Calculated properties

| Compound | Symmetry | System | Functional | Cleavage energy E$_{cl}$ [J/m2] |
|---|---|---|---|---|
| 4H-SnS2 | P63mc | sheet, 4 layers | r2SCAN+D3(BJ) | 0.30 |